First-principles data

With MACE-MPA-0 (machine-learned potential), we obtain for La2Cu2S5 (P4_2/m) a unit-cell volume of 400.9 Å³, a number of atoms in the cell of 18 and a volume per atom of 22.27 Å³.

With PET-OMAD-S (machine-learned potential), we obtain for Ta2NbVO10 (Pm) a unit cell volume of 186.8 Å³ and a number of atoms in the cell of 14.

With PET-OMAD-S (machine-learned potential), we obtain for CdIn4As4S (R3m) a unit cell volume (hexagonal axes, Z = 3) of 829.4 Å³.

Calculations on Sn3Si3N8 (C2) with PBEsol yield a unit cell volume of 338.1 Å³ and a number of formula units Z of 2.

Calculations on BaPbTi2O6 (Amm2) with SevenNet-l3i5 (machine-learned potential) (remark: doubtful: it relaxed to a cell whose proportions differ from the given one's by over 8%) yield a cell volume V of 282.5 Å³ and a number of atoms in the cell of 20.

Calculations on Ti5In2Bi (I4/mmm) with PET-OMat-S (machine-learned potential) yield a unit-cell volume of 305.2 Å³ and a number of atoms in the cell of 16.

Calculations on BaSP2O8 (C2/m) with MS0 yield a cell volume V of 320.6 Å³, a number of atoms in the cell of 24 and a volume per atom of 13.36 Å³.

With PBEsol, we obtain for ZrRu3C (Pm-3m) a volume of the unit cell (5 atoms) of 66.27 Å³.

Calculations on YCuZn4 (R3m) with PBEsol yield a unit cell volume (hexagonal axes, Z = 3) of 285.8 Å³.

With PBEsol, we obtain for Y3Pd2Mg (P4/mmm) a volume of the conventional unit cell (Z = 1) of 136.7 Å³ and a volume per atom of 22.78 Å³.

Calculations on Co2PtS3 (I4/mmm) with r2SCAN+rVV10 yield a cell volume V (Z = 2) of 184.0 Å³ and a volume per atom of 15.33 Å³.

With SOGGA, we obtain for Ga2Se2Te (I4_1md) a volume of the conventional unit cell (20 atoms) of 551.3 Å³.